Crystal	Space group	Case	Theory	Remark	Result	experimental value
CdGaAlSe4	I-4, tetragonal	-	HSE06 hybrid DFT	-	theoretical band gap E_g 2.7 eV	-
PuH2Br	R-3m, rhombohedral	-	r2SCAN+rVV10	-	in-plane electron effective mass m*_ab 16 mₑ	-
CaHg3Br8	R-3m, rhombohedral	-	r2SCAN+rVV10	-	energy above the convex hull 25 meV/atom; cohesive energy of the solid 2.31 eV/atom; D_calc 5.89 g/cm³; DFT+SOC formation energy -0.948 eV/atom	-
L21 Cu2HfAl	-	-	r2SCAN meta-GGA	-	intraband plasma frequency Ω_p 5.8 eV; ⟨v_F²⟩^(1/2) 0.82 ×10⁶ m/s; spin-summed Fermi-level DOS 0.29 per eV per atom; total e–ph coupling constant 0.33; transport EPC parameter 0.38; λ_tr-weighted median phonon energy 10 meV	-
Pd8CuTe2	Immm, orthorhombic	-	r2SCAN meta-GGA	-	ρλ along the worst axis 24.6 ×10⁻¹⁶ Ω m²	-
Ca3Pd7Ag2	R-3m	-	r2SCAN meta-GGA	-	interband ε_2 at 3 eV 9.9; interband ε_2 at 5 eV 4.5	-
Na5WO4N(110) surface	Cmc21, orthorhombic	terminated by NaO over NaO and NaWO	r2SCAN meta-GGA	-	surface formation energy 0.8 J m⁻²	-
CoAs2O6(11-20) surface	P-31m, trigonal	film 9.6 angstroms in thickness	DFT (PBEsol)	not the ground state	surface formation energy 1.2 J m⁻²	-
NiGa5	I4/mcm, tetragonal	-	DFT (PBEsol)	-	D_calc 7.23 g/cm³; decomposition energy (negative if stable) -4 meV/atom; D(E_F) 0.22 per eV per atom	-
Mg3TiIr4	P4/mmm	-	r2SCAN meta-GGA	-	theoretical band gap E_g 0.0 eV	-
Cu2MoO4	Fd-3m, cubic	holes	r2SCAN + SOC	The undoped crystal's own electrons and holes change the coefficient by 10 μV/K or more up to 10¹⁸ per cm³ at 600 K and up to 10²⁰ at 900 K, and the second set's often at heavier doping and lower temperature too. Those values, of which some even have their sign reversed, hang on the gap, and on giving electrons and holes the same relaxation time. r2SCAN usually makes a gap too narrow. HSE06 gives these bands a gap of 1.94 eV	Seebeck coefficient S at T = 900 K and doping concentration 1e+18 cm⁻³ -304 uV/K; Seebeck coefficient S at T = 900 K and doping concentration 1e+19 cm⁻³ 164 uV/K; Seebeck coefficient S at T = 900 K and doping concentration 1e+20 cm⁻³ 502 uV/K; Seebeck coefficient S at T = 900 K and doping concentration 1e+21 cm⁻³ 317 uV/K	-
TaNb3B4	Pm-3m	+1.6% uniaxial strain along [110], other dimensions held	r2SCAN+D3(BJ)	-	mean density of states in a window of roughly ±0.2 eV centred on E_F 0.211 states/eV per atom; E_strain 4.296 meV/atom; applied uniaxial stress (σ > 0 for tension) 7.006 GPa	-
Zn3Te2Se	Imm2	temperature: 900, bands: hse06, doping: 19	Boltzmann transport with scattering in proportion to the density of states (r2SCAN's bands fitted to HSE06's, with spin-orbit coupling)	-	Seebeck coefficient α at 900 K for 10¹⁹ cm⁻³ electron doping with relaxation time τ ∝ 1/DOS -135 uV/K; p-type Seebeck coefficient S (10¹⁹ cm⁻³, 900 K, DOS-proportional scattering) 309 uV/K	-
PdAl	Pnma, orthorhombic	-	r2SCAN meta-GGA	-	D_calc 7.711 g/cm³; average nearest-neighbor distance 2.567 Å; unit-cell edge length a 4.986 Å; unit-cell parameter b 4.403 Å; unit cell dimension c 5.234 Å; average distance d_avg from Al to the 6 nearest atoms 2.643 Å	PdAl (rhombohedral, R-3): density 7.75 g/cm³ (298 K, X-ray density, X-ray diffraction)
C26H46Si2	P-1, triclinic	-	r2SCAN+rVV10 shifted to the HSE06 gap	-	long-wavelength limit of the optical refractive index n_∞ 1.63; optical dielectric constant 2.67; RI at 589 nm 1.65; birefringence in the long-wavelength limit 0.126; refractive-index anisotropy at 589 nm 0.140; ν_d 47	-
Ni2Pt2Cu3	C2/m, monoclinic	-	r2SCAN meta-GGA	-	elastic stiffness C44 103 GPa; elastic stiffness C55 60.0 GPa; elastic stiffness C66 98.6 GPa; elastic stiffness C15 -28.0 GPa; elastic stiffness C25 -0.3 GPa; elastic stiffness C35 24.5 GPa	-